DFT results

r²SCAN run on Zr3Sn [Pm-3m] finished: volume of the conventional unit cell = 89.21 Å³, number of formula units Z = 1
GGA-PBE run on hexagonal nickel indium germanide Ni4InGe [P-6m2, hexagonal] finished: volume of the conventional unit cell (6 atoms) = 78.36 Å³
r²SCAN run on tetragonal tin silicide SnSi2 [I-4m2, tetragonal] finished: volume of the conventional unit cell = 295.4 Å³, number of formula units Z = 4
r²SCAN run on cubic manganese iron silicide MnFeSi2 [Fm-3m, cubic] finished: volume of the conventional unit cell (16 atoms) = 167.6 Å³
HSE06+D3 run on rhombohedral TiP2S6 [R3, rhombohedral] finished: volume of the conventional unit cell (hexagonal axes) = 611.0 Å³, number of atoms in the cell = 27
r2SCAN+rVV10 run on tetragonal CaB2S4 [I-4, tetragonal] finished: volume of the conventional unit cell (Z = 2) = 246.5 Å³, volume per atom = 17.61 Å³
r2SCAN+rVV10 run on monoclinic rubidium titanium telluride RbTiTe2 [C2/c, monoclinic] finished: volume of the conventional unit cell = 607.8 Å³, number of formula units Z = 4, volume per atom = 37.99 Å³
r2SCAN+rVV10 run on orthorhombic YBiO2Br2 [Pmma, orthorhombic] finished: volume of the conventional unit cell (12 atoms) = 245.5 Å³, volume per atom = 20.46 Å³